Computed values

Task: estimate the r2SCAN meta-GGA result for Al5As3S3 (Pmm2, orthorhombic).
Answer: centre of gravity of the occupied S 3p states with respect to the top of the valence band -3.01 eV

Q: What does r2SCAN+U give for Na2AgUCl8 (P2/m, monoclinic)?
A: The centre of gravity of the occupied Cl 3p states with respect to the top of the valence band is -2.88 eV.